Computed values

Compound  Symmetry  Theory  Result
PdF2  Pa-3  PBEsol  cell volume V 145.9 Å³; number of formula units Z 4; volume per atom 12.16 Å³
Ti3W3Al2C4  P3m1  PBE  conventional cell volume 147.9 Å³; number of atoms in the cell 12
Au4SnSiS6  Cm  PBEsol  volume of the unit cell (24 atoms) 588.1 Å³
PbSnSTe  P4/mmm  PET-OMAD-S (machine-learned potential)  unit-cell volume (Z = 1) 115.1 Å³; volume per atom 28.78 Å³